PBEsol gives orthorhombic LaCoIrAsP (C222) a bulk modulus of 126 GPa.
PBEsol predicts that tetragonal HfPt4 (I4/m) (in the VPt4 lattice) has a calculated bandgap energy of 0.0 eV.
r²SCAN gives the (001) surface of monoclinic Y5Ru2 (C2/c) (Ru-terminated, with Y beneath) a workfunction of 3.2 eV.
r²SCAN gives triclinic CrV3Se6 (P-1) (T/K = 600) a lattice thermal conductivity κL of an individual 100 nm crystallite along the a axis of 1.0 W/(m K), an intragranular κ_lat along the b axis (grain size 100 nm) of 0.98 W/(m K) and a c-axis κph within one 100 nm crystallite of 0.88 W/(m K).
PET-OMat-S (machine-learned potential) predicts that tetragonal GaAl2As2Sb (I-4m2) has a shear modulus (VRH average) of 33.54 GPa, an E_VRH of 84.12 GPa, an elastic constant C11 of 108.1 GPa, an elastic constant C12 of 21.48 GPa, an elastic constant C13 of 41.58 GPa and an elastic constant C33 of 87.48 GPa.
r²SCAN predicts that triclinic BaCaLaSbO6 (P-1) has a DOS effective mass md* of the conduction band of 0.70 m₀, a Nc at room temperature of 1.5e+19 cm⁻³, an energy distance from the lowest conduction band to the next of 0.17 eV, an effective mass of holes of 3.3 m₀, a m*_DOS,h of 5.8 m₀ and a NV (300 K) of 3.5e+20 cm⁻³.
r2SCAN+rVV10 shifted to the HSE06 gap gives BiSb3Te6 (R3m) a n∞ of 5.82, an ε∞ of 33.9, a RI at 589 nm of 6.13, a long-wavelength birefringence of 0.459, a birefringence at 589 nm of 1.783 and an absorption threshold for vertical transitions at α = 1 μm⁻¹ of 0.72 eV.
HSE12s predicts that anti-CdI2-type dititanium oxide (P-3m1) (+4.5% shear deformation between [11-20] and [1-100]) has a lowest optical phonon frequency at Γ (imaginary shown as negative) of 181.0 1/cm.
r²SCAN predicts that orthorhombic Rb3Al2(PO4)3 (Cmc2_1) has a single-crystal elastic constant C44 of 19.6 GPa, a single-crystal elastic constant C55 of 19.8 GPa and a single-crystal elastic constant C66 of 23.2 GPa.
r²SCAN predicts that monoclinic Ni2Pd5Pt2 (C2/m) has an unsigned on-site spin magnetic moment (Ni, w/ SOC) of 1.14 μB, an unsigned on-site spin magnetic moment (Pd, w/ SOC) of 0.27 μB, an unsigned on-site spin magnetic moment (Pt, w/ SOC) of 0.37 μB and a total spin magnetization with SOC of 4.15 μB per formula unit.
r²SCAN gives D011 nickel trialuminide a bulk modulus of 126 GPa.
r2SCAN+rVV10 gives Ti2AlC(0001)/AgAuF4(110) a shortest interatomic distance across the interface of 2.03 Å and a dipole-induced potential shift at the interface of -1.07 eV.
r²SCAN predicts that C-type lanthanum oxide (T/K = 600) has a lattice thermal conductivity of 3.4 W/(m K), a lattice thermal conductivity κ_pure of isotopically pure material of 3.4 W/(m K), a lattice thermal conductivity at a grain size of 100 nm of 2.5 W/(m K), a thermal diffusivity α (lattice only) of 1.6 mm²/s, a CV/V of 2.17 MJ/(m³ K) and a heat-capacity-weighted anharmonic phonon linewidth as a percentage of frequency of 5.2.
rSCAN predicts that a Zr_Hf (q = 0) center in orthorhombic HfZrO2Se2 (Pmm2) (24-atom simulation cell, with respect to the elemental phases) (remark: doubtful: it includes the strain energy of another functional's geometry) has an energy of formation of 0.2 eV.
r²SCAN predicts that tetragonal Pt2ZnAl (I4/mmm) has an Im ε_inter at ħω = 0.5 eV of 22, an Im ε_inter at ħω = 0.75 eV of 13, an Im ε_inter at ħω = 1 eV of 13, an Im ε_inter at ħω = 1.25 eV of 12, an Im ε_inter at ħω = 1.5 eV of 10 and an Im ε_inter at ħω = 2 eV of 8.3.
r²SCAN predicts that rhombohedral Ba2RuCuGa6 (R-3m) has a real permittivity ε′ at 633 nm of 3.5 and an imaginary part of the relative permittivity at 633 nm of 19.
r²SCAN predicts that zinc-blende boron phosphide (F-43m) has a temperature derivative of the conduction band minimum energy at room temperature without thermal expansion of -0.07 meV/K, a ZPR_c at fixed lattice constants of -48 meV and a CB edge energy shift ΔEc at room temperature excluding lattice expansion of -57 meV.
r²SCAN predicts that tetragonal Sr2MgRhO6 (I4/m) (T/K = 300) has a phonon thermal conductivity along the a axis of 2.5 W/(m K), a κL along b of 2.5 W/(m K) and a κL,c of 2.7 W/(m K).
r²SCAN gives tetragonal Li2BaZrS4 (I-42m) a convex hull distance ΔE_hull of 66 meV atom⁻¹, a cohesive energy Ec of 4.68 eV/atom and a crystallographic density Dx of 3.18 g/cm³.
vdW-DF2 predicts that HfCu4Zn4 (I4/mmm) has a calculated bandgap energy of 0.0 eV.
r²SCAN predicts that cubic Ti6GaSn (Pm-3) has a saturation magnetization of 0.57 T and a spin polarisation at the Fermi level of 33 %.
r2SCAN+rVV10 predicts that orthorhombic CsPrHgTe3 (Cmcm) has a bulk modulus of 21 GPa.
PET-OMat-S (machine-learned potential) gives monoclinic MnTiVTe4 (Cm) (remark: not the ground state) a bulk modulus of 36 GPa.
r²SCAN predicts that orthorhombic GaAl2 (Fddd) has a bare conduction-electron plasma energy Ep of 11.18 eV, a minimum unscreened plasma energy over polarizations of 10.75 eV, a lowest plasmon frequency of 14.96 eV, a quasi-static Q_LSPR (−ε1/ε2) at 633 nm of 2.5, a solar absorptance of an opaque sample of 9 % and a visible transmittance T_vis at a film thickness of 10 nm of 7 %.